At the r2SCAN level, orthorhombic NaGe3P3 [Pmc2_1] shows a largest longitudinal e of 0.35 C/m², a largest longitudinal d of 9.7 pC/N, a largest shear d of 14.3 pC/N, a size of hydrostatic d of 1.3 pC/N, a largest longitudinal g of 95.9 mV m/N and a largest thickness coupling k2 of 2.3 %. According to HSE06, triclinic Rb2SeSO5 [P1] has a lowest optical phonon at the zone centre (negative if imaginary) of 47.86 cm⁻¹. According to HSE06, a Ta-on-Zr substitution neighboring a Zr vacancy (TaZr–VZr) in baddeleyite (zirconium oxide) (remark: the host may rearrange around Ta_Zr–v_Zr(0); the host may rearrange around v_Zr(-1); v_Zr can rearrange into a lower defect) has a binding energy (positive if they attract) (Ta_Zr(+1) + v_Zr(-1) → Ta_Zr–v_Zr(0)) of 0.47 eV. According to r2SCAN, monoclinic TiZn2Al5 [C2/m] has a nearest neighbours (Zn–Al) of 2.56 Å and a nearest neighbours (Ti–Al) of 2.75 Å. At the r2SCAN level, Na4OI2 [I4/mmm] shows an electronic permittivity of 3.21, an ionic permittivity of 3.88, a refractive index of 1.79, a birefringence of 0.001, a reflectance below the gap of 0.080 and an electronic polarisability of 17.4 Å³ per formula unit. According to r²SCAN+rVV10, cubic CaAuBi has a colour CIELAB (L*) of 75, a colour CIELAB (a*) of 2, a colour CIELAB (b*) of -4 and a colour CIELAB (C*) of 5. At the r²SCAN+rVV10 level, Sc4SiTe3 [P63/mmc] shows a volume of 24.1 Å³/atom. According to HSE06+BSE, trigonal hafnium tungstate [P-3m1] (+2% (0001) biaxial strain) has a binding energy of the lowest direct exciton of 1.272 eV, an energy of the lowest bright exciton of 3.989 eV and a refractive index at 589 nm with excitons of 2.069. According to r2SCAN, orthorhombic Mg6Pd5Cu [Immm] has a shear modulus of 30.0 GPa, a Young's modulus of 81.6 GPa, a Poisson ratio of 0.36, a density of 6.55 g/cm³, a hydrostatic bulk modulus of 98.3 GPa and a universal anisotropy index of 5.6. At the r2SCAN level, the (0 0 1) monoclinic Ba2AlGe2 surface [C2/m] shows a work function of 1.71 eV. At the r2SCAN level, hexagonal Ta12Al3C8 [P6_3/mcm] shows a density of 12.85 g/cm³, an energy above competing phases of -2 meV/atom, a cohesive energy of 7.94 eV/atom and a states at Fermi level of 0.21 per eV per atom. At the r²SCAN+U shifted to the HSE06 gap level, Ba4FeRuO8 [Cmmm] shows a theoretical onset above band gap of 0.04 eV, an onset of direct absorption at 10 per μm of 2.66 eV, a direct absorption at 589 nm of 0.00 per μm and an efficiency of an ideal solar cell 0.5 μm thick by direct absorption of 15.8 %.